SiO2 in P6322 by rigid-ion Morse (force field) (remark: doubtful) => unit cell volume (Z = 4) 204.1 Å³, volume per atom 17.01 Å³
ZnWF6 in P312 by MS-PBEl => unit cell volume 105.9 Å³, number of formula units Z 1
TiNbRu4Al2 in P4/mmm by PBEsol => unit cell volume 112.0 Å³, number of atoms in the cell 8
AgClBr2 in C2/m by GFN1-xTB (tight binding) => unit cell volume (8 atoms) 233.8 Å³, volume per atom 29.22 Å³
rock-salt NbN by SCAN => unit cell volume 85.13 Å³, number of formula units Z 4
CsInSe2 in C2/c by LDA => unit cell volume 550.0 Å³, number of formula units Z 4
Ca2Nb4Ir3Pt in Amm2 by PBEsol => unit cell volume (20 atoms) 407.6 Å³
Rb2LuGaBr6 in R-3 by PBEsol => unit cell volume (hexagonal axes, Z = 3) 1046 Å³
W2NiPt in I4/mmm by MACE-MPA-0 (machine-learned potential) => unit cell volume (32 atoms) 465.6 Å³
CuRu3Al2 in P-3m1 by optB88-vdW => unit cell volume (6 atoms) 81.38 Å³
MgSnP2 in Pna2_1 by r2SCAN => unit cell volume 400.8 Å³, number of formula units Z 4, volume per atom 25.05 Å³
inverse perovskite Sc3InC by LDA => unit cell volume 88.42 Å³, number of formula units Z 1
CrRu2ZnHg in Pmmn by PBEsol => unit cell volume (Z = 4) 292.3 Å³
NbCoSn in F-43m by r2SCAN => unit cell volume 208.6 Å³, number of atoms in the cell 12, volume per atom 17.38 Å³
Ba3GeO in Cmcm by PBEsol => unit cell volume 590.6 Å³, number of formula units Z 4
MgSe in I4/mcm by r2SCAN => unit cell volume (16 atoms) 440.8 Å³
SrScO in P2/c by r2SCAN => unit cell volume (48 atoms) 1287 Å³, volume per atom 26.82 Å³
W3MoSi8 in P2/m by r2SCAN => unit cell volume 161.1 Å³, number of formula units Z 1
BeZnO2 in I-42d by PBE => unit cell volume (Z = 4) 148.3 Å³, volume per atom 9.271 Å³
GaAlSb2 in Pmc21 by MACE-MPA-0 (machine-learned potential) => unit cell volume 238.5 Å³, number of formula units Z 2, volume per atom 29.81 Å³
MAX-phase Ta2GaC by r2SCAN => unit cell volume 113.3 Å³, number of atoms in the cell 8
Sc2InGaSe6 in P-3m1 by PBE => unit cell volume 266.2 Å³, number of formula units Z 1
MgGeN2 in P3m1 by SevenNet-l3i5 (machine-learned potential) => unit cell volume 49.22 Å³, number of atoms in the cell 4
CeCuBr6 in C2/m by r2SCAN+rVV10 => unit cell volume 503.4 Å³, number of atoms in the cell 16